Compound  Space group  Method  ⟨ωph⟩ (r2SCAN+U) [cm^-1]  Maximum phonon frequency (r2SCAN+U) [cm^-1]  r2SCAN+U ZPE [meV atom⁻¹]  Vibrational heat capacity Cv at 298 K from r2SCAN+U harmonic phonons [J/(mol K)]
Li2VO8P2  P21/c  harmonic phonons (r2SCAN+U, with PBEsol+U's Born charges)  488  1251  90.7  213
PbSb2O6-type MnSb2O6  -  harmonic phonons (r2SCAN+U, with PBE+U's Born charges)  386  690  71.8  164.7
Ba2CoMoO6  Fm-3m  harmonic phonons (r2SCAN+U, with PBE+U's Born charges)  304  773  56.5  203
KCo4P3O12  Pnnm  harmonic phonons (r2SCAN+U, with PBEsol+U's Born charges)  443  1204  82.4  346